Calculated properties

Crystal	Space group	Method	Result
Y2IrSi3	P6/mmm, No. 191	r²SCAN	volume of the unit cell 231.6 Å³; number of atoms in the cell 12; volume per atom 19.30 Å³
MoPt5Cu4	P4/mmm	r²SCAN	volume of the unit cell (10 atoms) 138.0 Å³
K3NbSe2Te2	Fmm2	PBEsol	volume of the unit cell 1106 Å³; number of atoms in the cell 32; volume per atom 34.57 Å³
PdFe3	Fm-3m	SevenNet-l3i5 (machine-learned potential)	volume of the unit cell (Z = 4) 205.2 Å³
SrGa2S4	Fddd	BLYP	volume of the unit cell (Z = 32) 5786 Å³
HfWZr2C4	R-3m, No. 166	r²SCAN	volume of the unit cell (hexagonal axes) 290.9 Å³; number of atoms in the cell 24
Ag2HgSiSe4	I-42m, No. 121	SevenNet-0 (machine-learned potential)	volume of the unit cell 430.7 Å³; number of formula units Z 2; volume per atom 26.92 Å³
ZnGa2	I4/mmm, No. 139	r²SCAN	volume of the unit cell (Z = 2) 99.30 Å³